RbCu₂TaSe₄ in Ama2 / r2SCAN and r2SCAN+rVV10 (remark: signs depend on the cell's orientation) / Pockels coefficient r51: -1.45 pm/V / Pockels coefficient r23: 1.31 pm/V / Pockels coefficient r42: 1.23 pm/V / Pockels coefficient r13: -1.15 pm/V / Pockels coefficient r33: 0.56 pm/V
Li₇TaO₆ in R3 / r2SCAN (remark: signs depend on the cell's orientation) / Pockels coefficient r22: 0.83 pm/V / Pockels coefficient r33: 0.55 pm/V / Pockels coefficient r51: 0.26 pm/V / Pockels coefficient r11: 0.21 pm/V / Pockels coefficient r41: -0.18 pm/V / Pockels coefficient r13: -0.16 pm/V
MgGa₂TeSe₃ in P1 / r2SCAN and r2SCAN+rVV10 (remark: signs depend on the cell's orientation) / Pockels coefficient r22: 0.28 pm/V / Pockels coefficient r21: 0.28 pm/V / Pockels coefficient r33: -0.19 pm/V / Pockels coefficient r12: 0.17 pm/V / Pockels coefficient r61: 0.12 pm/V / Pockels coefficient r62: 0.00 pm/V
Ca₂ZnSi₂O₇ in P4̄2₁m / r2SCAN (remark: signs depend on the cell's orientation) / Pockels coefficient r41: 0.55 pm/V / Pockels coefficient r63: 0.16 pm/V
AgZn₂GaO₄ in I4̄2m / r2SCAN (remark: signs depend on the cell's orientation) / Pockels coefficient r63: -11.2 pm/V / Pockels coefficient r41: -10.4 pm/V
CaAsP in C2 / r2SCAN (remark: signs depend on the cell's orientation) / Pockels coefficient r43: -0.14 pm/V / Pockels coefficient r52: 0.12 pm/V
MgCdZn₂Te₄ in I4̄2m / r2SCAN and r2SCAN+rVV10 (remark: signs depend on the cell's orientation) / Pockels coefficient r63: -3.71 pm/V / Pockels coefficient r41: -3.53 pm/V
CdGaAsS in R3m / r2SCAN (remark: signs depend on the cell's orientation) / Pockels coefficient r33: 3.04 pm/V / Pockels coefficient r22: -1.58 pm/V / Pockels coefficient r51: -1.44 pm/V / Pockels coefficient r13: -1.24 pm/V